{"formula": "LiAg2SbS4", "sg": "I-4", "xc": "r²SCAN+rVV10", "cell volume [Å³]": 365.6, "number of atoms in the cell": 16}
{"formula": "AgH2OCl", "sg": "Pmma", "xc": "DFT-r2SCAN", "cell volume [Å³]": 138.5, "number of atoms in the cell": 10}
{"formula": "Ca₂BrCl₃", "sg": "Pm", "xc": "DFT-PBEsol", "cell volume [Å³]": 170.8, "number of formula units Z": 1}
{"formula": "ZrMoC₂", "sg": "R3̄m", "xc": "PET-OMat-S (machine-learned potential)", "cell volume (hexagonal axes) [Å³]": 138.3, "number of atoms in the cell": 12, "volume per atom [Å³]": 11.52}
{"formula": "strontium titanate", "sg": "I4/m", "xc": "DFT-PBEsol", "cell volume (40 atoms) [Å³]": 556.2, "volume per atom [Å³]": 13.91}
{"formula": "CsTl₂OCl", "sg": "P4/mbm", "xc": "MACE-MPA-0 (machine-learned potential)", "cell volume (10 atoms) [Å³]": 318.4}
{"formula": "MnNbI4", "sg": "P2/m", "xc": "r²SCAN+U+rVV10", "cell volume (6 atoms) [Å³]": 201.0}
{"formula": "Co4Ni8CuZn3", "sg": "Pm-3m", "xc": "DFT-r2SCAN", "cell volume (Z = 1) [Å³]": 179.7}